Computed values

Compound; Symmetry; Case; Theory; Surface formation energy [J m-2]
RuHf16Zn15O48; P1; (1-10) facet; r²SCAN; 1.58